Calculated properties

Mo2 S3 Se1 (space group P3m1), F at the Se position (FSe) by HSE06 (remark: further charges may be stable) → transition level above valence band (+1/0) 0.60 eV, transition level below conduction band (+1/0) 0.57 eV
BaBi2Ta2O9 (barium bismuth tantalum oxide) (space group I4/mmm) by r²SCAN → quadrupole coupling size (Bi) 194 MHz, highest NQR line (Bi) 32.4 MHz, field gradient Vzz (Ta) 2.24 ×10²¹ V/m², field gradient's asymmetry (Ta) 0.00, quadrupole coupling size (Ta) 172 MHz, highest NQR line (Ta) 36.8 MHz
farringtonite-type MgCo2(PO4)2, at T = 300 K by r2SCAN+U → frequency below which heat is carried (50%) 68 cm-1, frequency below which heat is carried (90%) 167 cm-1
C12H11BrN2O (space group P-1) by r2SCAN+rVV10 → mean Bader charge (C) 0.26 e, mean Bader charge (H) 0.07 e, mean Bader charge (O) -1.26 e, mean Bader charge (N) -1.28 e, mean Bader charge (Br) -0.10 e